{"formula": "Mg2LaSi2", "sg": "P4/mmm", "xc": "DFT-PBEsol", "remark": "doubtful", "Drude plasma energy (along c) [eV]": 2.879, "resistivity times mean free path, ρλ (along c) [10⁻¹⁶ Ω m²]": 36.58}
{"formula": "InCuAg₂", "sg": "P4/mmm, no. 123", "xc": "DFT-PBEsol", "remark": "doubtful", "Drude plasma energy (along c) [eV]": 8.257}